Simulation summary

1. ZrNbGa4 [Pmmm]: r2SCAN volume of the conventional unit cell (Z = 2) 202.2 Å³, volume per atom 16.85 Å³
2. Cd2Mg2SSe3 [Amm2]: PBEsol volume of the conventional unit cell 418.9 Å³, number of formula units Z 2, volume per atom 26.18 Å³